Simulation summary

r²SCAN+rVV10 gives amorphous Ta37Hf36Sc27 oxide (remark: a learned potential made the glass) a vibrational entropy at room temperature of 2.36 k_B per atom and a zero-point vibrational energy of 69.9 meV/atom.
r²SCAN+rVV10 predicts that amorphous Ge46Si17Se37 (remark: a learned potential made the glass) has a vibrational entropy at room temperature of 4.20 k_B per atom and a zero-point vibrational energy of 34.2 meV/atom.